{"compound": "Bi2S6O21", "space_group": "P-1", "system": "self-trapped electron", "method": "DFT-r2SCAN", "hopping barrier [eV]": 1.50}